Calculations on SrZnP in Pnma with r²SCAN yield a principal EFG component Vzz at the Sr site of 2.78 ×10²¹ V/m², a quadrupole asymmetry parameter for strontium of 0.17, a magnitude of e²qQ/h at the Sr site of 20.5 MHz, a highest zero-field quadrupole resonance frequency of the Sr nuclei of 3.41 MHz, a principal EFG component Vzz at the Zn site of 5.28 ×10²¹ V/m² and a quadrupole asymmetry parameter for zinc of 0.55.
With r2SCAN+rVV10, we obtain for AlInBa2Te5 in No. 36 a Ba phonon band center of 81 1/cm, an In phonon band center of 96 1/cm, an Al phonon band center of 270 1/cm and a Te phonon band center of 91 1/cm.
Calculations on Sn2GaCoTe in No. 123 with r²SCAN yield a Drude plasma energy ħΩ_p of 1.62 eV, an rms band velocity at the Fermi level of 4.37 ×10⁵ m/s, a product of resistivity and mean free path of 86.3 ×10⁻¹⁶ Ω m², a minimum unscreened plasma frequency of 1.44 eV, a maximum plasma frequency of 1.93 eV and a resistivity scaling figure of merit ρλ for the best axis of 75.1 ×10⁻¹⁶ Ω m².
With r²SCAN, we obtain for Al8P2As4BiSb in No. 121 an E_form of -0.49 eV per atom.
Calculations on WAl2N3 in No. 156 with r²SCAN yield a calculated E_gap of 0.00 eV.
With r2SCAN with spin–orbit coupling, we obtain for Sr2NaSbO in No. 123 a spin-orbit-induced spin splitting in the valence band of 0.00 meV, a VB spin-splitting coefficient α of 0.00 eV Å, a spin splitting of the conduction band of 0.00 meV and a spin-splitting coefficient αCB of 0.00 eV Å.
Calculations on CdAg2SiSe2S2 in No. 42 with r²SCAN yield a principal EFG component Vzz at the Ag site of 4.77 ×10²¹ V/m², a quadrupole asymmetry parameter for silver of 0.80, a principal EFG component Vzz at the Cd site of 8.70 ×10²¹ V/m², a quadrupole asymmetry parameter for cadmium of 0.23, a principal EFG component Vzz at the Si site of 0.51 ×10²¹ V/m² and a quadrupole asymmetry parameter for silicon of 0.71.
With r2SCAN+U, we obtain for MnNi2GeO6 in No. 146 (at 600 K) a median mean free path (MFP) of heat-conducting phonons of 26 nm, a median phonon group velocity (heat-carrying modes) of 4.2 km s⁻¹ and a τ_median of heat-conducting phonons of 5.7 ps.